DFT (r2SCAN) run on rhombohedral Ga₂Hf₅N₃ (space group R-3m, No. 166) (remark: without LO-TO splitting) finished: top zone-centre optical mode = 541 cm⁻¹
DFT (PBEsol) run on orthorhombic IrPt₂Cu (space group Pmmm, No. 47) (remark: without LO-TO splitting) finished: top zone-centre optical mode = 206 cm⁻¹
DFT (PBEsol) run on tetragonal MoRuCu (space group I4mm, No. 107) (remark: without LO-TO splitting) finished: top zone-centre optical mode = 243 cm⁻¹
DFT (r2SCAN) run on Na3As (space group P63/mmc) (remark: without LO-TO splitting) finished: top zone-centre optical mode = 217 cm⁻¹
HSE12s run on cubic TaNi₂In (space group Fm-3m, No. 225) (remark: without LO-TO splitting) finished: top zone-centre optical mode = 197 cm⁻¹
DFT (PBEsol) run on orthorhombic PbMg₄Se₅ (space group Imm2, No. 44) (remark: without LO-TO splitting) finished: top zone-centre optical mode = 303 cm⁻¹
DFT (r2SCAN) run on orthorhombic BaZn₂O₃ (space group Immm, No. 71) (remark: without LO-TO splitting) finished: top zone-centre optical mode = 552 cm⁻¹
rVV10 run on TaGaSeCl4 (space group C2), -2% uniaxial strain along [100] (remark: without LO-TO splitting) finished: top zone-centre optical mode = 347 cm⁻¹
PET-OMAD-S (machine-learned potential) run on rhombohedral Sn₄STe₃ (space group R-3m, No. 166), ε = +2% along [11-20], all other strain components zero (remark: without LO-TO splitting) finished: top zone-centre optical mode = 176 cm⁻¹
MACE-MPA-0 (machine-learned potential) run on tetragonal LaPtGe₃ (space group I4mm, No. 107), uniaxially strained by +3% along [001] (remark: without LO-TO splitting) finished: top zone-centre optical mode = 206 cm⁻¹
r2SCAN+rVV10 run on monoclinic Cs₄RuO₄ (space group C2/m, No. 12) (remark: without LO-TO splitting) finished: top zone-centre optical mode = 687 cm⁻¹
DFT (r2SCAN) run on rhombohedral Sc₂FeCo₃ (space group R-3m, No. 166) (remark: doubtful; without LO-TO splitting) finished: top zone-centre optical mode = 328 cm⁻¹
DFT (r2SCAN) run on cubic ScPdNi₄ (space group F-43m, No. 216), uniaxially strained by -1.5% along [110] (remark: without LO-TO splitting) finished: top zone-centre optical mode = 372 cm⁻¹
PET-OMAD-S (machine-learned potential) run on orthorhombic Sc₅ZrRh₆ (space group Cmmm, No. 65) (remark: without LO-TO splitting) finished: top zone-centre optical mode = 300 cm⁻¹
DFT (PBEsol) run on tetragonal MgZn₂O₃ (space group I-4m2, No. 119) (remark: without LO-TO splitting) finished: top zone-centre optical mode = 579 cm⁻¹
MACE-MPA-0 (machine-learned potential) run on hexagonal Sc₃CoAl₃Ge₂ (space group P-62m, No. 189) (remark: without LO-TO splitting) finished: top zone-centre optical mode = 340 cm⁻¹